| Formula | Space group | Functional | Result |
|---|---|---|---|
| RhMnAs2 | Pmc21 | r2SCAN meta-GGA | closest Rh–As contact distance 2.45 Å; closest Mn–As contact distance 2.49 Å |
| CuHoPbSe3 | Pnma | r2SCAN meta-GGA | closest Cu–Se contact distance 2.42 Å; closest Ho–Se contact distance 2.82 Å; closest Pb–Se contact distance 3.14 Å |
| UBaRbS4 | I4mm | r2SCAN+rVV10 | closest U–S contact distance 2.53 Å; closest Ba–S contact distance 3.13 Å; closest Rb–S contact distance 3.17 Å |
| YScTe2 | R3m | r2SCAN+rVV10 | closest Sc–Te contact distance 2.88 Å; closest Y–Te contact distance 3.06 Å |
| AlMgRbCl6 | P-31c | r2SCAN+rVV10 | closest Al–Cl contact distance 2.33 Å; closest Mg–Cl contact distance 2.49 Å; closest Rb–Cl contact distance 3.23 Å |
| Pt2FeZr | I4/mmm | r2SCAN meta-GGA | closest Fe–Pt contact distance 2.82 Å; closest Zr–Pt contact distance 2.82 Å |
| ordered Cs2Ga2.5Al0.5 | C2 | r2SCAN meta-GGA | nearest-neighbour Ga–Ga distance 2.47 Å; closest Ga–Al contact distance 2.48 Å; closest Cs–Ga contact distance 3.76 Å |
| Zn3CuZr2 | P63/mmc | r2SCAN meta-GGA | closest Cu–Zn contact distance 2.57 Å; closest Zr–Zn contact distance 3.00 Å |
| Zr2V3Rh | R-3m | r2SCAN meta-GGA | nearest-neighbour V–V distance 2.59 Å; closest V–Rh contact distance 2.60 Å; closest Zr–Rh contact distance 3.04 Å |
| W4MgO12 | P-42m | r2SCAN+U | closest W–O contact distance 1.89 Å; closest Mg–O contact distance 2.22 Å |
| HgPbF4 | I4/mcm | r2SCAN meta-GGA | closest Hg–F contact distance 2.30 Å; closest Pb–F contact distance 2.53 Å |
| LiNO2·H2O | P21/c | r2SCAN+rVV10 | closest H–O contact distance 0.99 Å; closest N–O contact distance 1.25 Å; closest Li–O contact distance 1.97 Å |
| YMg3Ag | P21/m | r2SCAN meta-GGA | closest Mg–Ag contact distance 2.78 Å; closest Y–Ag contact distance 3.04 Å |
| LaAg12 | I4/mmm | r2SCAN meta-GGA | nearest-neighbour Ag–Ag distance 2.74 Å; closest La–Ag contact distance 3.37 Å |
| Sn3Zr5B | P63/mcm | r2SCAN meta-GGA | closest Zr–B contact distance 2.44 Å; nearest-neighbour Zr–Zr distance 2.91 Å; closest Zr–Sn contact distance 2.96 Å |
| C14H19NO4S | P21 | r2SCAN+rVV10 | closest H–O contact distance 0.99 Å; closest H–N contact distance 1.02 Å; closest C–H contact distance 1.08 Å; closest C–O contact distance 1.21 Å; closest C–N contact distance 1.35 Å; nearest-neighbour C–C distance 1.39 Å |